First-principles data

monoclinic CrMg2Pd8 (space group C2/m, No. 12) by DFT (r2SCAN) -> energy above hull 29 meV/atom, cohesive energy 3.97 eV/atom, states at Fermi level 0.72 per eV per atom, unenhanced Sommerfeld coefficient 18.8 mJ/(mol K²), density 9.51 g/cm³
tetragonal AsMgPd4Pt (space group P4/mmm, No. 123) by DFT (r2SCAN) -> energy above hull 0.0 meV/atom, cohesive energy 4.35 eV/atom, states at Fermi level 0.26 per eV per atom, unenhanced Sommerfeld coefficient 4.34 mJ/(mol K²), density 10.85 g/cm³, formation energy with spin-orbit coupling -0.525 eV/atom
Pd6InGa (space group P4/mmm) by DFT (r2SCAN) -> energy above hull 48 meV/atom, cohesive energy 4.19 eV/atom, states at Fermi level 0.80 per eV per atom, unenhanced Sommerfeld coefficient 15.12 mJ/(mol K²), density 11.14 g/cm³
hexagonal Ag2Pd3Sr (space group P6/mmm, No. 191) by DFT (r2SCAN) -> energy above hull 16 meV/atom, cohesive energy 3.67 eV/atom, states at Fermi level 0.35 per eV per atom, unenhanced Sommerfeld coefficient 4.92 mJ/(mol K²), density 8.79 g/cm³
tetragonal In2Mg2Sr (space group P4/nmm, No. 129) by DFT (r2SCAN) -> energy above hull 46 meV/atom, cohesive energy 2.34 eV/atom, states at Fermi level 0.53 per eV per atom, unenhanced Sommerfeld coefficient 6.20 mJ/(mol K²), density 4.33 g/cm³
orthorhombic AuCu5Sc6 (space group Cmmm, No. 65) by DFT (r2SCAN) -> energy above hull 5 meV/atom, cohesive energy 4.29 eV/atom, states at Fermi level 0.63 per eV per atom, unenhanced Sommerfeld coefficient 17.9 mJ/(mol K²), density 6.25 g/cm³, formation energy with spin-orbit coupling -0.379 eV/atom
Ag2Cu2F7 (space group C2/m) by r²SCAN+U -> energy above hull 4 meV/atom, states at Fermi level 0.19 per eV per atom, unenhanced Sommerfeld coefficient 4.8 mJ/(mol K²), density 5.60 g/cm³
tetragonal AlHf4Rh (space group I422, No. 97) by DFT (r2SCAN) -> energy above hull 63 meV/atom, cohesive energy 6.18 eV/atom, states at Fermi level 0.62 per eV per atom, unenhanced Sommerfeld coefficient 8.76 mJ/(mol K²), density 11.97 g/cm³, formation energy with spin-orbit coupling -0.438 eV/atom
tetragonal Cu3Pt4Sb (space group I4/mmm, No. 139) by DFT (r2SCAN) -> energy above hull 23 meV/atom, cohesive energy 4.84 eV/atom, states at Fermi level 0.31 per eV per atom, unenhanced Sommerfeld coefficient 5.84 mJ/(mol K²), density 15.64 g/cm³, formation energy with spin-orbit coupling -0.197 eV/atom
orthorhombic LaMg2Zn (space group Cmcm, No. 63) by DFT (r2SCAN) -> energy above hull 37 meV/atom, cohesive energy 2.42 eV/atom, states at Fermi level 0.69 per eV per atom, unenhanced Sommerfeld coefficient 6.56 mJ/(mol K²), density 4.24 g/cm³
Ba3Rh2In2 (space group Pbcm) by DFT (r2SCAN) -> energy above hull 10 meV/atom, cohesive energy 3.57 eV/atom, states at Fermi level 0.61 per eV per atom, unenhanced Sommerfeld coefficient 10.15 mJ/(mol K²), density 6.62 g/cm³
orthorhombic PdTa2 (space group Fmmm, No. 69) by DFT (r2SCAN) -> energy above hull 36 meV/atom, cohesive energy 6.90 eV/atom, states at Fermi level 0.74 per eV per atom, unenhanced Sommerfeld coefficient 5.22 mJ/(mol K²), density 15.48 g/cm³, formation energy with spin-orbit coupling -0.231 eV/atom
hexagonal AgBaMg (space group P-62m, No. 189) by DFT (r2SCAN) -> energy above hull 23 meV/atom, cohesive energy 2.40 eV/atom, states at Fermi level 0.80 per eV per atom, unenhanced Sommerfeld coefficient 5.61 mJ/(mol K²), density 4.78 g/cm³
cubic AgAuSc2 (space group Fm-3m, No. 225) by DFT (r2SCAN) -> energy above hull 14 meV/atom, cohesive energy 4.17 eV/atom, states at Fermi level 0.61 per eV per atom, unenhanced Sommerfeld coefficient 5.76 mJ/(mol K²), density 8.38 g/cm³, formation energy with spin-orbit coupling -0.602 eV/atom
tetragonal Au3In4K (space group P4/mmm, No. 123) by DFT (r2SCAN) -> energy above hull 22 meV/atom, cohesive energy 2.92 eV/atom, states at Fermi level 0.39 per eV per atom, unenhanced Sommerfeld coefficient 7.36 mJ/(mol K²), density 9.01 g/cm³, formation energy with spin-orbit coupling -0.340 eV/atom
cubic MgNi7 (space group Fm-3m, No. 225) by DFT (r2SCAN) -> energy above hull 65 meV/atom, cohesive energy 4.28 eV/atom, states at Fermi level 0.96 per eV per atom, unenhanced Sommerfeld coefficient 18.08 mJ/(mol K²), density 8.18 g/cm³
Chevrel phase Mo6Se8Yb by DFT (r2SCAN) -> energy above hull 0.0 meV/atom, cohesive energy 4.56 eV/atom, states at Fermi level 0.86 per eV per atom, unenhanced Sommerfeld coefficient 30.3 mJ/(mol K²), density 7.34 g/cm³, formation energy with spin-orbit coupling -0.825 eV/atom
cubic Cr4IrRu (space group F-43m, No. 216) by DFT (r2SCAN) -> energy above hull 192 meV/atom, cohesive energy 4.45 eV/atom, states at Fermi level 0.70 per eV per atom, unenhanced Sommerfeld coefficient 9.96 mJ/(mol K²), density 11.47 g/cm³, formation energy with spin-orbit coupling 0.108 eV/atom
monoclinic P3S2SnY6 (space group C2/m, No. 12) by DFT (r2SCAN) -> energy above hull 55 meV/atom, cohesive energy 5.51 eV/atom, states at Fermi level 0.26 per eV per atom, unenhanced Sommerfeld coefficient 7.4 mJ/(mol K²), density 4.75 g/cm³, formation energy with spin-orbit coupling -1.845 eV/atom
orthorhombic Cu11Sb3 (space group Amm2, No. 38) by DFT (r2SCAN) -> energy above hull 86 meV/atom, cohesive energy 3.52 eV/atom, states at Fermi level 0.21 per eV per atom, unenhanced Sommerfeld coefficient 7.0 mJ/(mol K²), density 9.03 g/cm³, formation energy with spin-orbit coupling 0.089 eV/atom
monoclinic La6PdSe5 (space group C2/m, No. 12) by r²SCAN+rVV10 -> energy above hull 20 meV/atom, cohesive energy 5.62 eV/atom, states at Fermi level 0.46 per eV per atom, unenhanced Sommerfeld coefficient 13.1 mJ/(mol K²), density 6.56 g/cm³
tetragonal HfMn2Pd9 (space group P4/mmm, No. 123) by DFT (r2SCAN) -> energy above hull 7 meV/atom, cohesive energy 4.68 eV/atom, states at Fermi level 0.59 per eV per atom, unenhanced Sommerfeld coefficient 16.6 mJ/(mol K²), density 11.36 g/cm³, formation energy with spin-orbit coupling -0.538 eV/atom
tetragonal PtSi3Sr (space group I4mm, No. 107) by DFT (r2SCAN) -> energy above hull 0.0 meV/atom, cohesive energy 4.99 eV/atom, states at Fermi level 0.29 per eV per atom, unenhanced Sommerfeld coefficient 3.50 mJ/(mol K²), density 6.59 g/cm³, formation energy with spin-orbit coupling -0.686 eV/atom
orthorhombic AuIrLa2Mg4 (space group Amm2, No. 38) by DFT (r2SCAN) -> energy above hull 1 meV/atom, cohesive energy 3.68 eV/atom, states at Fermi level 0.52 per eV per atom, unenhanced Sommerfeld coefficient 9.76 mJ/(mol K²), density 6.67 g/cm³, formation energy with spin-orbit coupling -0.528 eV/atom